{"formula": "Li2MgSe4Si", "sg": "I-4", "xc": "r2SCAN", "unit cell volume [Å³]": 380.5, "number of formula units Z": 2, "volume per atom [Å³]": 23.78}
{"formula": "Al5Co4Mo", "sg": "P4/mmm", "xc": "optPBE-vdW", "cell volume [Å³]": 123.8, "number of atoms in the cell": 10}
{"formula": "Sc2FeIr2CoAl2", "sg": "P-4m2", "xc": "HSE06", "remark": "doubtful", "conventional cell volume (8 atoms) [Å³]": 116.8}
{"formula": "Mo2AsN", "sg": "Pmm2", "xc": "MACE-MPA-0 (machine-learned potential)", "unit cell volume (12 atoms) [Å³]": 157.7}
{"formula": "HfLu3N4", "sg": "Cmmm", "xc": "r2SCAN", "volume of the conventional unit cell [Å³]": 203.4, "number of formula units Z": 2, "volume per atom [Å³]": 12.71}
{"formula": "HgSeTl", "sg": "C2/m", "xc": "r2SCAN", "unit cell volume (12 atoms) [Å³]": 360.6, "volume per atom [Å³]": 30.05}
{"formula": "CaPbSn2O6", "sg": "P4/mmm", "xc": "SevenNet-l3i5 (machine-learned potential)", "unit cell volume [Å³]": 137.5, "number of formula units Z": 1, "volume per atom [Å³]": 13.75}
{"formula": "Ba3O4Sr", "sg": "Cmmm", "xc": "PBEsol", "unit cell volume [Å³]": 315.4, "number of formula units Z": 2, "volume per atom [Å³]": 19.71}
{"formula": "chalcopyrite copper gallium sulfide", "sg": "I-42d", "xc": "MS2", "unit-cell volume (16 atoms) [Å³]": 298.2}
{"formula": "Ag2Au3Sr", "sg": "P6/mmm", "xc": "OFR2", "conventional cell volume [Å³]": 124.8, "number of atoms in the cell": 6}
{"formula": "CGePbSn", "sg": "P3m1", "xc": "MACE-MPA-0 (machine-learned potential)", "volume of the unit cell (8 atoms) [Å³]": 186.2, "volume per atom [Å³]": 23.28}
{"formula": "Li7NbO6", "sg": "P1", "xc": "HSE06", "cell volume V [Å³]": 124.3, "number of atoms in the cell": 14}
{"formula": "Cs3DySe6Y2", "sg": "C2/m", "xc": "r²SCAN+rVV10", "unit cell volume [Å³]": 765.8, "number of formula units Z": 2, "volume per atom [Å³]": 31.91}
{"formula": "Cd3MgSe3Te", "sg": "P3m1", "xc": "MACE-MPA-0 (machine-learned potential)", "unit-cell volume [Å³]": 249.6, "number of atoms in the cell": 8}
{"formula": "Cd9Zn2InPTe11", "sg": "P3m1", "xc": "HSEsol", "volume of the conventional unit cell (Z = 1) [Å³]": 770.2, "volume per atom [Å³]": 32.09}
{"formula": "MoSiC2", "sg": "P-4m2", "xc": "AM05", "volume of the conventional unit cell [Å³]": 46.39, "number of formula units Z": 1}